compound & symmetry & functional & remark & magnetic moment [μB per formula unit] \\
\hline
Ti6Fe24AlSi17 & Immm & r2SCAN & - & 0.00 \\
CdF$_2$ & Pnma & HSE06 & - & 0.00 \\
ZrGe & Fm$\bar{3}$m & r2SCAN & - & 0.00 \\
BaNi$_2$P$_2$ & I4/mmm & PBE & - & 0.00 \\
karelianite (V$_2$O$_3$) & - & r²SCAN+rVV10 & the magnetic order is undecided & 0.00 \\
Na2ZnCl4 & I-42m & r2SCAN & - & 0.00 \\
SrSiTeO6 & P312 & HSE06+D3 & - & 0.00 \\
Ta$_2$MoS$_6$ & P$\bar{6}$2m & r2SCAN & - & 0.00 \\
Mn$_4$Fe$_2$Ga$_3$ & I4/mmm & r2SCAN & - & 4.6 \\
LaRhGa4Ge2 & R-3m & r2SCAN & - & 0.00 \\
SrCa$_5$Ir$_2$O$_{12}$ & P1 & r2SCAN & another spin order may be lower & 6.0 \\
Zr(BO$_3$)F & Pmma & HSE06 & - & 0.00 \\